Computed values

At the SevenNet-l3i5 (machine-learned potential) level, Ga1 In2 O8 Sc1 Zn2 in Pm shows a unit cell volume (Z = 1) of 176.4 Å³.

At the GGA-PBEsol level, Cs2La4Th2Ge5Se7 in P1 shows a unit cell volume (20 atoms) of 621.8 Å³.

At the GGA-PBE level, S1 Se5 Sr2 Zr2 in Amm2 shows a unit cell volume (20 atoms) of 557.4 Å³.

According to r²SCAN, C3 Ge2 Pb1 Si4 in Cm has a unit cell volume (20 atoms) of 306.6 Å³ and a volume per atom of 15.33 Å³.

At the GGA-PBEsol level, Au3 Ca3 In1 in Pnma shows a unit cell volume (Z = 4) of 664.4 Å³.

According to SevenNet-0+D3(BJ) (machine-learned potential), N2 O6 Sb1 Sr4 Ta1 in Amm2 has a unit cell volume (Z = 2) of 416.5 Å³.

At the rMS-RPBEl level, Co2 Li1 Sn1 in Fm-3m shows a unit cell volume (Z = 4) of 204.3 Å³ and a volume per atom of 12.77 Å³.

According to Stillinger-Weber (force field), Cd2 S1 Te3 Zn2 in C2 has a unit cell volume of 457.7 Å³, a number of formula units Z of 2 and a volume per atom of 28.61 Å³.

According to GGA-PBE, YMn8Zn3 in I41/amd has a unit cell volume of 636.5 Å³, a number of atoms in the cell of 48 and a volume per atom of 13.26 Å³.

At the GGA-PBEsol level, hexagonal close-packed Ti shows a unit cell volume (2 atoms) of 33.35 Å³.

According to GGA-PBEsol, Al2PAs in P-4m2 has a unit cell volume of 86.61 Å³, a number of formula units Z of 1 and a volume per atom of 21.65 Å³.

According to GGA-PBE, Rb3AuBi4 in P-4m2 has a unit cell volume of 330.6 Å³ and a number of atoms in the cell of 8.

At the HSEsol level, Cl1 Tl1 in Pm-3m shows a unit cell volume (Z = 1) of 54.20 Å³.

According to r²SCAN, Al3 Au1 La2 Pt4 in P-4m2 has a unit cell volume of 197.2 Å³, a number of formula units Z of 1 and a volume per atom of 19.72 Å³.

According to r²SCAN, Li2 Nb1 O6 Ta1 in R-3 has a unit cell volume (hexagonal axes) of 317.5 Å³ and a number of formula units Z of 3.

According to GGA-PBEsol, Ag4 Cu5 in C2/m has a unit cell volume (Z = 2) of 247.7 Å³.

At the PET-OMat-S (machine-learned potential) level, Al4 Cu1 Ir5 in P4/mmm shows a unit cell volume of 136.2 Å³, a number of formula units Z of 1 and a volume per atom of 13.62 Å³.

At the PBE+D2 level, antifluorite Rb2Te in Fm-3m shows a unit cell volume (12 atoms) of 602.1 Å³ and a volume per atom of 50.18 Å³.

At the PBEsol+D3(BJ) level, BaO in P63mc shows a unit cell volume (8 atoms) of 186.7 Å³.

According to HSE06, Cu2 S2 Se1 Si1 in Imm2 has a unit cell volume (12 atoms) of 227.1 Å³.

At the LDA level, In1 S3 Sb1 in C2/m shows a unit cell volume of 471.1 Å³ and a number of atoms in the cell of 20.

At the rSCAN level, V3Rh2Pt in P4/mmm shows a unit cell volume of 81.74 Å³ and a number of atoms in the cell of 6.

According to PET-OMAD-S (machine-learned potential), Se1 Te3 Zn4 in R3m has a unit cell volume (hexagonal axes) of 637.8 Å³ and a number of atoms in the cell of 24.

At the GGA-PBEsol level, Hf3 O8 Zr1 in P-42m shows a unit cell volume of 131.3 Å³ and a number of atoms in the cell of 12.

At the r²SCAN level, Al1 Co3 Sc2 in R-3m shows a unit cell volume (hexagonal axes, Z = 3) of 263.7 Å³ and a volume per atom of 14.65 Å³.

At the r²SCAN level, CrZr31O15N33 in P1 shows a unit cell volume of 1040 Å³ and a number of atoms in the cell of 80.

According to r²SCAN, Cu2FeTiS4 in P-42m has a unit cell volume (8 atoms) of 162.7 Å³.

At the r2SCAN+rVV10 level, P1 S4 Tl3 in Pnma shows a unit cell volume of 847.0 Å³ and a number of formula units Z of 4.

At the PET-OMat-S (machine-learned potential) level, KAs4O6Br in P6/mmm shows a unit cell volume (Z = 1) of 231.8 Å³.

According to GGA-PBE, Sr2InTaO6 in Fm-3m has a unit cell volume (40 atoms) of 561.6 Å³.

According to r2SCAN+rVV10, K1 Na1 Pb1 Zn1 in P21/m has a unit cell volume (Z = 2) of 245.2 Å³ and a volume per atom of 30.65 Å³.

At the r²SCAN level, C6 N1 Ti7 in Immm shows a unit cell volume of 280.8 Å³ and a number of atoms in the cell of 28.